Computed values

Zr3Rh4Sn2 (space group P-62m) was studied in r²SCAN, where its net magnetization equals 0.00 μB/atom.
Within r2SCAN+D4, TaI2BrF6 (space group P1) is found to have a ρ_calc of 4.48 g/cm3 and an E_compound − E_competing phases of 16 meV per atom.